With LDA, we obtain for rock-salt MgS a calculated direct gap Eg,dir of 3.840 eV.
Calculations on MnFeNi in Imm2 (-2.4% biaxial strain in the (001) plane) with PBEsol (remark: doubtful) yield a ⟨vF⟩ of 2.186 10⁵ m/s, an energy difference ΔE with respect to the unstrained lattice of 23.58 meV per atom and an average in-plane stress (tensile positive) of -16.04 GPa.
Calculations on CdCl2 in R-3m (at 6 GPa) with PBE+D3(BJ) (remark: doubtful) yield a κl,avg (300 K) of 3.978 W m⁻¹ K⁻¹, a c-axis lattice thermal conductivity at room temperature of 3.470 W m⁻¹ K⁻¹ and an orientation-averaged phonon thermal conductivity at room temperature for isotopically pure material of 4.019 W m⁻¹ K⁻¹.
With r2SCAN+rVV10, we obtain for hexagonal Sr2PtGaGe2 in P-6m2 a magnetic moment per atom of 0.00 μB/atom.
With phonons at Γ and the response to a field (r2SCAN), we obtain for hexagonal YHSe in P-6m2 a static relative permittivity supplied to AMSET of 13.8 and a ħω_po of 40 meV.
With PBEsol, we obtain for orthorhombic Si2As2O in Cmc21 (-1.5% biaxial strain in the (100) plane) a hole effective mass (harmonic mean over directions) of 0.554 mₑ, an energy difference ΔE with respect to the unstrained lattice of 1.663 meV per atom and an average in-plane stress (tensile positive) of -0.831 GPa.
With PBEsol, we obtain for trigonal ordered Ga0.25Al0.75As in P3m1 a mass per unit volume of 4.087 g/cm^3, an average nearest-neighbor distance ⟨dNN⟩ of 2.456 Å, a lattice parameter a of 4.005 Å, a lattice constant c of 13.17 Å and an avg. NN distance at the As site (4 neighbors) of 2.458 Å.
With r²SCAN, we obtain for monoclinic Sr3Os2Tc2O12 in Pm a mass per unit volume of 7.19 g/cm^3, an energy above the lowest-energy combination of other phases of 37 meV per atom and an atomization energy per atom of 5.63 eV atom⁻¹.
With r2SCAN+rVV10, we obtain for cubic LiMgAs in F-43m a mass per unit volume of 3.03 g/cm^3, an energy above the lowest-energy combination of other phases of -90 meV per atom and an atomization energy per atom of 3.05 eV atom⁻¹.
Calculations on In2AlAs3 in P-3m1 with PET-OMAD-S (machine-learned potential) yield a polycrystalline shear modulus in the Voigt-Reuss-Hill approximation of 28.32 GPa, a Hill Young's modulus EH of 74.74 GPa, a c11 of 106.5 GPa, a c12 of 42.68 GPa, a c13 of 56.31 GPa and a c33 of 97.35 GPa.
With PBE+D3, we obtain for orthorhombic Ca2BiO2Br3 in Cmcm an energy separation to the next band at the valence band maximum of 0.52 eV, a minimum energy spacing between the highest and second-highest valence bands near the band edge of 0.13 eV, a heavier-to-lighter carrier mean effective mass ratio of 3.66 and a larger of the average electron and hole effective masses of 2.39 mₑ.
Calculations on Fe7O12 in P-1 with r2SCAN+U yield a mass per unit volume of 4.84 g/cm^3.
Calculations on La3ScN in Pm-3m with PET-MAD-S 1.6 (machine-learned potential) yield a polycrystalline shear modulus in the Voigt-Reuss-Hill approximation of 22.65 GPa, a Hill Young's modulus EH of 58.69 GPa, a c11 of 78.04 GPa, a c12 of 32.72 GPa, a c44 of 22.65 GPa and a Poisson's ratio (Hill) of 0.295.
Calculations on BiPtI in P42/mmc with r2SCAN+rVV10 yield a mass per unit volume of 9.52 g/cm^3, an energy above the lowest-energy combination of other phases of 61 meV per atom, an atomization energy per atom of 3.66 eV atom⁻¹ and a N(EF) of 0.42 per eV per atom.
Calculations on tetragonal RbAgTe in P4/nmm with HSE06 yield a calculated band gap Eg of 1.66 eV.
Calculations on AuSbTe in Pca21 with r²SCAN yield a mass per unit volume of 8.31 g/cm^3, an energy above the lowest-energy combination of other phases of 34 meV per atom and an atomization energy per atom of 2.85 eV atom⁻¹.
Calculations on tetragonal CoSe (double counting: fixed, kelvin: 600) with PBEsol+DMFT at 600 K with a fixed double counting yield a magnetic-ion contribution to the states at the poorer edge of the DMFT gap (0 if there is no gap or a wide band sets it) of 0.0 %.
Calculations on monoclinic La2MnVO6 in P21/c with r2SCAN+U (remark: the magnetic order is undecided) yield a maximum on-site magnetic moment of 4.11 μB, a magnetisation μ0M of 0.56 T and an energy of the lowest non-ferromagnetic order relative to the ferromagnetic state of 0.0 meV per magnetic atom.
Calculations on Li5Sc6Mg2Al5 in P4/mmm with PBEsol yield a mean atomic volume of 19.6 A^3/atom.
Calculations on monoclinic FeHf(PO4)2 in C2/m with r2SCAN+U yield a mass per unit volume of 4.85 g/cm^3 and an energy above the lowest-energy combination of other phases of 17 meV per atom.
With PBEsol, we obtain for Pd in Fm-3m a polycrystalline shear modulus in the Voigt-Reuss-Hill approximation of 51.29 GPa, a Hill Young's modulus EH of 142.0 GPa, a c11 of 243.3 GPa, a c12 of 186.1 GPa, a c44 of 75.82 GPa and a Poisson's ratio (Hill) of 0.385. Experimentally, it has a shear modulus of 44 GPa (fcc), a Young's modulus of 112 GPa (fcc, 298 K), a C11 of 221 GPa (fcc, single crystal), a C12 of 176.04 GPa (fcc, single crystal, 300 K, adiabatic), a C44 of 71.2 GPa (single crystal) and a Poisson's ratio of 0.39 (296 K, annealed).
With r²SCAN, we obtain for BaB2O2F4 in P21/c a formation energy from the elements of -3.27 eV atom⁻¹.
With PBEsol, we obtain for triclinic Tl2AgBSe4 in P-1 a mass per unit volume of 7.25 g/cm^3.
With r²SCAN, we obtain for orthorhombic ScBeC2 in Amm2 a magnetic moment per atom of 0.00 μB/atom.